crystal  space group  case  theory  remark  result
Er2Sn2O7  Fd-3m  (110) surface  band alignment in G0W0 (on r2SCAN's bands)  a learned potential puts a cut that couldn't be used 0.46 J/m² lower; 4f levels left out  surface ionisation energy by G0W0 7.33 eV; surface electron affinity by G0W0 2.15 eV; margin for making hydrogen at pH 7 by G0W0 1.87 eV; margin for making oxygen at pH 7 by G0W0 2.08 eV; limiting margin for splitting neutral water by G0W0 at the most stable face 1.87 eV
Cs<sub>3</sub>Li<sub>2</sub>GeAsP<sub>2</sub>(0 0 1) slab  #21  -  band alignment in G0W0 (on r2SCAN's bands)  -  surface ionisation energy by G0W0 2.07 eV; surface electron affinity by G0W0 at the most stable face 0.59 eV
β-mercuric chromate(1 1 2) slab  -  -  G₀W₀@r2SCAN, with the vacuum from r2SCAN  -  surface ionisation energy by G0W0 7.92 eV; surface electron affinity by G0W0 4.94 eV